With DFT (r2SCAN), we obtain for lithium molybdenum nitride (Li3Mo5N8) (P2/m) (non-spin-polarized) a formation energy of -0.73 eV/atom.
Calculations on cubic K2CsSb (temperature: 600, doping: 21) with a relaxation time of 10 fs in r²SCAN with spin-orbit coupling yield a power factor S²σ at optimal electron doping at 600 K for a relaxation time of 10 fs of 27.5 μW/(cm K²) and a p-type PF_max (600 K, τ = 10 fs) of 40.9 μW/(cm K²).
Calculations on the Ir-Ag-Cu compound IrAgCu2 (P3m1) with DFT (r2SCAN) yield a frequency of the lowest Γ-point optical mode (negative values denote imaginary frequencies) of 51.44 1/cm.
Calculations on MnSbF8 (C2/m) with r²SCAN+U+rVV10 (remark: the magnetic order is undecided) yield a magnetic moment per atom of 0.40 Bohr magnetons per atom.
Calculations on rubidium iron chromium fluoride (RbFeCrF6) (I-4m2) with r²SCAN+U yield a density of 3.94 g cm⁻³ and a decomposition energy ΔEd (compound minus competing phases) of 36 meV atom⁻¹.
With the Bethe-Salpeter equation (on r²SCAN's bands), we obtain for ZnSe2O4 (P21/c) (gap: G0W0) a lowest singlet exciton binding energy from the Bethe–Salpeter equation of 0.436 eV, an energy difference ΔE between the first non-dark singlet state and the lowest singlet state of 0.000 meV and a singlet–triplet energy gap ΔEST of 751.0 meV.
Calculations on ε-FeSi with DFT (PBE) yield a frequency of the lowest Γ-point optical mode (negative values denote imaginary frequencies) of 209.2 1/cm.
Calculations on Ir2B (Fm-3m) with DFT (r2SCAN) yield a formation energy of 0.06 eV/atom.